Computed values

formula, space group, theory, reciprocal of the direction-averaged inverse hole effective mass [m0], ω_max(Γ) of the simulation cell [1/cm]
orthorhombic MgRb2ICl3, "Immm, no. 71", r²SCAN+D3(BJ)-ATM, 1.272, 260.1